Simulation summary

At the r²SCAN+rVV10 level, lanthanum tin nitride (La<sub>3</sub>SnN) (P6<sub>3</sub>/mmc) shows a total magnetic moment per formula unit of 1.27 μB.
At the PBE level, LiRh (Pm-3m) shows a total magnetic moment per formula unit of 0.00 μB.
According to HSEsol, Al7BiAg16B8Se32 (P-4) has a total magnetic moment per formula unit of 0.00 μB.
At the PBEsol level, FeCu2Ga (P4/mmm) (remark: other calculations of this phase find no net moment) shows a total magnetic moment per formula unit of 1.48 μB.
According to r²SCAN, the Ti-Au-In compound Ti<sub>12</sub>AuIn<sub>3</sub> (P4/mmm) has a total magnetic moment per formula unit of 17.39 μB.
At the GAM level, iron copper silicide (FeCuSi) (Cmcm) shows a total magnetic moment per formula unit of 0.00 μB.
At the r²SCAN level, Pd6BiAs2 (P-62m) shows a total magnetic moment per formula unit of 0.00 μB.
At the r²SCAN+rVV10 level, magnesium cadmium selenide (MgCd<sub>3</sub>Se<sub>4</sub>) (P-43m) shows a total magnetic moment per formula unit of 0.00 μB.
At the r²SCAN+U level, manganese tantalum oxide (Mn<sub>4</sub>Ta<sub>2</sub>O<sub>9</sub>) (Cc) shows a total magnetic moment per formula unit of 0.00 μB.
At the HSE06 level, double perovskite Ca<sub>2</sub>FeOsO<sub>6</sub> (remark: doubtful: the run may have ended in a false, metastable or unconverged electronic or spin state) shows a total magnetic moment per formula unit of 8.0 μB.
According to r²SCAN+rVV10, barium uranium sulfide (Ba<sub>2</sub>U<sub>3</sub>S<sub>8</sub>) (C2/m) has a total magnetic moment per formula unit of 6.00 μB.
According to r²SCAN+rVV10, vanadium phosphorus trisulfide (C2/m) has a total magnetic moment per formula unit of 0.00 μB.
According to r²SCAN, Y2Pt7Al12 (P-6) has a total magnetic moment per formula unit of 0.00 μB.
At the r²SCAN+rVV10 level, zirconium titanium oxide (ZrTi<sub>2</sub>O<sub>6</sub>) (P1) shows a total magnetic moment per formula unit of 0.00 μB.
At the LDA level, the Pt-Sn-Bi compound Pt<sub>5</sub>Sn<sub>2</sub>Bi<sub>4</sub> (R-3m) shows a total magnetic moment per formula unit of 0.00 μB.
At the PBEsol level, Y5NbMo2O16 (P2/c) shows a total magnetic moment per formula unit of 0.00 μB.
According to HSE06, palladium selenide (Pd<sub>16</sub>Se<sub>7</sub>) (I-43m) has a total magnetic moment per formula unit of 2.91 μB.
At the r²SCAN+D4 level, WO<sub>2</sub>(SeO<sub>3</sub>) (P2<sub>1</sub>/m) shows a total magnetic moment per formula unit of 0.00 μB.
According to r²SCAN+rVV10, the Li-Zn-Sn compound Li<sub>3</sub>Zn<sub>2</sub>Sn<sub>4</sub> (P6<sub>3</sub>/mmc) has a total magnetic moment per formula unit of 0.00 μB.
According to HSE06, the Mn-Pd-Al compound MnPd<sub>2</sub>Al<sub>4</sub> (R-3m) (remark: other calculations of this phase find no net moment) has a total magnetic moment per formula unit of 3.76 μB.
According to r²SCAN+rVV10, VTeSe<sub>4</sub> (C2/m) has a total magnetic moment per formula unit of 1.11 μB.
At the r²SCAN level, the Mg-Ni-Sn compound Mg<sub>13</sub>Ni<sub>2</sub>Sn<sub>2</sub> (Immm) shows a total magnetic moment per formula unit of 0.00 μB.
At the r²SCAN level, lithium yttrium tungstate (P2/c) shows a total magnetic moment per formula unit of 0.00 μB.
According to r²SCAN+rVV10, silver aluminum tin selenide (AgAlSnSe<sub>4</sub>) (I-4) has a total magnetic moment per formula unit of 0.00 μB.